DFT results

[RPBE] Lu2Co3Ga(10-12) in P63/mmc, no. 194 (remark: on (10−12), next to Co and Lu): dissociative adsorption barrier of gas-phase N2 (RPBE) = 0.14 eV, RPBE energy barrier for N2 dissociation from the molecularly adsorbed state = 0.79 eV, RPBE transition-state energy for N2 dissociation = 0.14 eV, E_ads(dissociated N2, adjacent fragments, RPBE) = -0.98 eV